First-principles data

According to r2SCAN with HSE06 band edges, a Tl_{Pb} center in CsPbAsO₄ in P2₁/m (in the growth regime where the defect forms most readily) has a formation energy at the VBM for charge state +1 of -0.89 eV, a formation energy at the VBM for charge state 0 of 1.02 eV and a formation energy at the VBM for charge state -1 of 2.51 eV.
At the r2SCAN+rVV10 with HSE06 band edges level, a Mg_{Sb} center in Sb₂S₃ in P1̄ (2i site at (0.39, 0.37, 0.83), under the growth conditions most favorable for the defect) shows a formation energy at the VBM for charge state +1 of 0.97 eV and a formation energy at the VBM for charge state -1 of 2.62 eV.
According to r2SCAN+rVV10 with HSE06 band edges, a Sn_{In} center in InAl₂Sb₃ in Cc (in the growth regime where the defect forms most readily) has a formation energy at the VBM for charge state +1 of -0.32 eV, a formation energy at the VBM for charge state 0 of 0.90 eV and a formation energy at the VBM for charge state -1 of 2.33 eV.
According to r2SCAN with HSE06 band edges, a Eu_{Mg} center in olivine-type MgAl₂S₄ (in the growth regime where the defect forms most readily) has a formation energy at the VBM for charge state +1 of -0.49 eV, a formation energy at the VBM for charge state 0 of 1.09 eV and a formation energy at the VBM for charge state -1 of 5.21 eV.
At the r2SCAN+rVV10 with HSE06 band edges level, a Hᵢ center in IrTe₆Br₃ in R3̄c (in the growth regime where the defect forms most readily) (remark: further charges may be stable) shows a formation energy at the VBM for charge state +1 of 0.38 eV and a formation energy at the VBM for charge state -1 of 2.97 eV.
According to r2SCAN with HSE06 band edges, Hf vacancy in HfZr3O8 in P1 (in the growth that favours it most) (remark: further charges may be stable) has a formation energy at the VBM for charge state +2 of 5.19 eV, a formation energy at the VBM for charge state +1 of 5.74 eV, a formation energy at the VBM for charge state 0 of 6.70 eV, a formation energy at the VBM for charge state -1 of 8.24 eV, a formation energy at the VBM for charge state -2 of 9.97 eV and a formation energy at the VBM for charge state -4 of 13.58 eV.
At the r2SCAN with HSE06 band edges level, a C_{O} center in AgTaO₃ in R3̄c (reservoirs: phases into which the host would decompose) (remark: further charges may be stable) shows a formation energy at the VBM for charge state +2 of 6.63 eV, a formation energy at the VBM for charge state 0 of 11.12 eV, a formation energy at the VBM for charge state -1 of 13.29 eV and a formation energy at the VBM for charge state -2 of 15.52 eV.
At the r2SCAN with HSE06 band edges level, a V_{B} center in BaHf(BO₃)₂ in R3̄c (in the growth regime where the defect forms most readily) (remark: further charges may be stable) shows a formation energy at the VBM for charge state +2 of 1.22 eV, a formation energy at the VBM for charge state +1 of 2.32 eV, a formation energy at the VBM for charge state 0 of 4.50 eV, a formation energy at the VBM for charge state -1 of 6.65 eV, a formation energy at the VBM for charge state -2 of 9.39 eV and a formation energy at the VBM for charge state -3 of 12.15 eV.
According to r2SCAN with HSE06 band edges, a V_{O} center in BiMg₂O₂(PO₄) in Pnma (8d site (0.0, 0.5, 0.83), growth conditions most favorable to the defect) (remark: further charges may be stable) has a formation energy at the VBM for charge state +2 of -3.39 eV, a formation energy at the VBM for charge state +1 of -0.50 eV and a formation energy at the VBM for charge state 0 of 2.14 eV.
According to r2SCAN with HSE06 band edges, a Sn_{In} center in ScIn(BO₃)₂ in R3̄ (in the growth regime where the defect forms most readily) has a formation energy at the VBM for charge state +1 of -3.18 eV, a formation energy at the VBM for charge state 0 of 1.36 eV and a formation energy at the VBM for charge state -1 of 5.34 eV.
According to r2SCAN+rVV10 with HSE06 band edges, In on Cd's site in AgCd2GaSe4 in I-42m (in the growth that favours it most) has a formation energy at the VBM for charge state +1 of -0.71 eV and a formation energy at the VBM for charge state 0 of 0.72 eV.
At the r2SCAN+rVV10 with HSE06 band edges level, a Se_{Cl} center in In₂Ta₃Cl₉ in C2/m (4g site at (0, 0.27, 0), under growth conditions most favorable to the defect) (remark: further charges may be stable) shows a formation energy at the VBM for charge state -1 of 0.70 eV.
According to r2SCAN+rVV10 with HSE06 band edges, a F_{O} center in C₁₇H₁₇ClN₂O₃ in P1̄ (2i site at (0.21, 0.91, 0.35), in equilibrium with the host's decomposition products) has a formation energy at the VBM for charge state +1 of 1.37 eV, a formation energy at the VBM for charge state 0 of 2.38 eV and a formation energy at the VBM for charge state -1 of 4.44 eV.
At the r2SCAN with HSE06 band edges level, Ti on Ta's site in Ba2YTaO6 in I4/m (in the growth that favours it most) shows a formation energy at the VBM for charge state +2 of 0.18 eV, a formation energy at the VBM for charge state +1 of 0.13 eV, a formation energy at the VBM for charge state 0 of 1.08 eV, a formation energy at the VBM for charge state -1 of 2.06 eV and a formation energy at the VBM for charge state -2 of 7.05 eV.
At the r2SCAN with HSE06 band edges level, a N_{O} center in SrY₂O₄ in Fd3̄m (in the growth regime where the defect forms most readily) shows a formation energy at the VBM for charge state +2 of -0.23 eV, a formation energy at the VBM for charge state +1 of 0.78 eV, a formation energy at the VBM for charge state 0 of 2.20 eV and a formation energy at the VBM for charge state -1 of 4.46 eV.
According to r2SCAN with HSE06 band edges, a Sᵢ center in AgCu₂PS₄ in I4̄2m (in the growth regime where the defect forms most readily) has a formation energy at the VBM for charge state 0 of 2.01 eV, a formation energy at the VBM for charge state -1 of 4.24 eV and a formation energy at the VBM for charge state -2 of 6.16 eV.
According to r2SCAN with HSE06 band edges, a Cl_{S} center in Na₂Cu₄S₃ in C2/m (4i site at (0.34, 0, 0.89), under the growth conditions most favorable for the defect) (remark: further charges may be stable) has a formation energy at the VBM for charge state +1 of 1.19 eV and a formation energy at the VBM for charge state -1 of 2.19 eV.
At the r2SCAN with HSE06 band edges level, a Zn_{Ge} center in wurtzite-stannite Cu₂ZnGeS₄ in Pmn2₁ (in the growth regime where the defect forms most readily) shows a formation energy at the VBM for charge state 0 of 2.50 eV, a formation energy at the VBM for charge state -1 of 2.62 eV and a formation energy at the VBM for charge state -2 of 3.09 eV.
At the r2SCAN+rVV10 with HSE06 band edges level, P vacancy in Cd2Ge2As3P in C2 (in the growth that favours it most) shows a formation energy at the VBM for charge state 0 of 1.69 eV, a formation energy at the VBM for charge state -1 of 2.01 eV, a formation energy at the VBM for charge state -2 of 3.19 eV and a formation energy at the VBM for charge state -3 of 4.60 eV.
According to r2SCAN+rVV10 with HSE06 band edges, a V_{Sc} center in BaSc₂Te₄ in Pnma (Wyckoff position 4c at (0.06, 0.25, 0.39), growth conditions giving the defect its lowest formation energy) (remark: further charges may be stable) has a formation energy at the VBM for charge state +1 of 1.89 eV, a formation energy at the VBM for charge state -1 of 2.15 eV, a formation energy at the VBM for charge state -2 of 2.42 eV and a formation energy at the VBM for charge state -3 of 2.81 eV.
According to r2SCAN with HSE06 band edges, a Zn_{Cu} center in enargite-type Cu₃PS₄ (Wyck. 2a, frac. coords. 0 0.15 0, most defect-favoring growth limit) has a formation energy at the VBM for charge state +1 of 0.02 eV, a formation energy at the VBM for charge state 0 of 1.71 eV and a formation energy at the VBM for charge state -1 of 3.53 eV.
According to r2SCAN with HSE06 band edges, a S_{F} center in Ba₃Al₂F₁₂ in Pnnm (4g site at (0.04, 0.86, 0), under growth conditions most favorable to the defect) (remark: further charges may be stable) has a formation energy at the VBM for charge state +3 of -5.80 eV, a formation energy at the VBM for charge state +2 of -3.92 eV, a formation energy at the VBM for charge state 0 of 1.95 eV and a formation energy at the VBM for charge state -1 of 6.90 eV.
At the r2SCAN+rVV10 with HSE06 band edges level, interstitial O in V2O5 in C2/m (in equilibrium with the phases into which the crystal would decompose) (remark: further charges may be stable) shows a formation energy at the VBM for charge state +3 of -1.92 eV, a formation energy at the VBM for charge state +2 of -1.51 eV, a formation energy at the VBM for charge state +1 of 0.42 eV, a formation energy at the VBM for charge state 0 of 2.15 eV, a formation energy at the VBM for charge state -1 of 5.33 eV and a formation energy at the VBM for charge state -2 of 7.58 eV.
According to r2SCAN+rVV10 with HSE06 band edges, a Sr_{Au} center in SrAu₂S₂ in I4₁/amd (in the growth regime where the defect forms most readily) has a formation energy at the VBM for charge state +1 of 0.32 eV, a formation energy at the VBM for charge state 0 of 2.10 eV, a formation energy at the VBM for charge state -1 of 4.34 eV and a formation energy at the VBM for charge state -2 of 7.00 eV.